| Compound | Method | Remark | Reversible work per unit area to separate the interface into two free surfaces [J/m2] | Effective work of adhesion min(W_sep, 2γ_metal) [J/m2] | Young contact angle θY [°] |
|---|---|---|---|---|---|
| V(110)/TaSi2(11−21) interface | r²SCAN+rVV10 | this method failed its lab check | 4.88 | 4.88 | 48 |